Computed values

r2SCAN+rVV10 with HSE06 band edges gives PtSeTe on PtSeS an electron barrier from the bottom layer into the top layer of 0.555 eV. r2SCAN+rVV10 with HSE06 band edges gives 1L-WSTe/1L-Mo0.25W0.75Se2 an electron barrier from the bottom layer into the top layer of 0.559 eV. r2SCAN+rVV10 with HSE06 band edges gives HfNBr on SnSb2Te4 an electron barrier from the bottom layer into the top layer of 0.375 eV. r2SCAN+rVV10 with HSE06 band edges predicts that 1L-BiOI/1L-BiOBr has an electron barrier from the bottom layer into the top layer of 0.0845 eV.